{"formula": "Tl2BiAsSnS6", "sg": "P3, no. 143", "xc": "SevenNet-l3i5 (machine-learned potential)", "volume of the conventional unit cell (11 atoms) [Å³]": 306.7, "volume per atom [Å³]": 27.89}
{"formula": "Lu2ZnPtO6", "sg": "C2/m, no. 12", "xc": "PBEsol", "volume of the conventional unit cell [Å³]": 232.1, "number of formula units Z": 2}
{"formula": "Rb2Pu2Br7", "sg": "Cmmm", "xc": "r2SCAN+U", "volume of the conventional unit cell (22 atoms) [Å³]": 833.1}
{"formula": "FeO", "sg": "P4_2/mmc, no. 131", "xc": "r2SCAN+U", "volume of the conventional unit cell (4 atoms) [Å³]": 48.72}
{"formula": "TaNb3Pt8", "sg": "Immm, no. 71", "xc": "PBEsol", "volume of the conventional unit cell [Å³]": 382.5, "number of formula units Z": 2}
{"formula": "In2Ga2AlP5", "sg": "R3m, no. 160", "xc": "LDA", "volume of the conventional unit cell (hexagonal axes) [Å³]": 653.8, "number of atoms in the cell": 30, "volume per atom [Å³]": 21.79}
{"formula": "Lu2ZrRh3", "sg": "P-3m1, no. 164", "xc": "PBE", "volume of the conventional unit cell [Å³]": 112.0, "number of formula units Z": 1}
{"formula": "Ba2AcNpS6", "sg": "P2_1/c, no. 14", "xc": "r2SCAN+rVV10", "volume of the conventional unit cell (20 atoms) [Å³]": 590.0}
{"formula": "L12 FePd3", "sg": "Pm-3m", "xc": "r2SCAN+rVV10", "volume of the conventional unit cell (Z = 1) [Å³]": 56.80}
{"formula": "PbSn2HgTe4", "sg": "P2/m", "xc": "LDA", "volume of the conventional unit cell (Z = 1) [Å³]": 238.9, "volume per atom [Å³]": 29.86}
{"formula": "Tl2SrCrCl6", "sg": "P-1, no. 2", "xc": "r2SCAN+U+rVV10", "volume of the conventional unit cell [Å³]": 280.9, "number of atoms in the cell": 10}
{"formula": "ZrNbN2", "sg": "P4/mmm, no. 123", "xc": "rev-vdW-DF2", "volume of the conventional unit cell [Å³]": 45.40, "number of atoms in the cell": 4, "volume per atom [Å³]": 11.35}
{"formula": "ZrTiCu4In2", "sg": "P4/mmm, no. 123", "xc": "PBEsol", "volume of the conventional unit cell [Å³]": 122.5, "number of formula units Z": 1}
{"formula": "Mg3CdO4", "sg": "Pm-3m, no. 221", "xc": "PBEsol", "volume of the conventional unit cell [Å³]": 84.92, "number of formula units Z": 1, "volume per atom [Å³]": 10.62}
{"formula": "HgZn5STe3Se2", "sg": "Pm, no. 6", "xc": "PET-OMat-S (machine-learned potential)", "volume of the conventional unit cell (Z = 1) [Å³]": 323.9, "volume per atom [Å³]": 26.99}
{"formula": "ZnSiO3", "sg": "R3c, no. 161", "xc": "r2SCAN+D3(BJ)-ATM", "volume of the conventional unit cell (hexagonal axes, Z = 6) [Å³]": 249.7}